TiTaSe₂Te₂ [P-6m2]
functional: rVV10
conventional cell volume: 153.3 Å³
number of formula units Z: 1
volume per atom: 25.55 Å³

NaFeAlH6 [P312]
functional: r2SCAN+rVV10
conventional cell volume (Z = 1): 78.30 Å³

NaBe2BO3F2 [P63]
functional: r²SCAN
conventional cell volume (18 atoms): 150.1 Å³

Ga₂Al₃As₅ [I-4m2]
functional: GGA-PBE
conventional cell volume: 472.6 Å³
number of formula units Z: 2
volume per atom: 23.63 Å³

Ag₂OF [C2/m]
functional: r²SCAN
conventional cell volume: 223.5 Å³
number of atoms in the cell: 16

SiGe [Pm]
functional: GFN1-xTB (tight binding)
conventional cell volume (8 atoms): 184.8 Å³

chalcopyrite magnesium silicon arsenide
functional: r²SCAN
conventional cell volume (Z = 4): 373.9 Å³

Tc5Ge2As2 [C2/m]
functional: GGA-PBEsol
conventional cell volume: 281.0 Å³
number of formula units Z: 2

Ba3Ta2O8 [R-3m]
functional: r²SCAN
conventional cell volume (hexagonal axes, 39 atoms): 681.7 Å³
volume per atom: 17.48 Å³

AlNbO4 [P-4m2]
functional: PW91
conventional cell volume: 60.32 Å³
number of formula units Z: 1
volume per atom: 10.05 Å³

ZrSn₂ [Fddd]
functional: SCAN
conventional cell volume (24 atoms): 540.6 Å³

BeAg₂SnTeSe₃ [P1]
functional: SOGGA
conventional cell volume: 198.4 Å³
number of formula units Z: 1
volume per atom: 24.80 Å³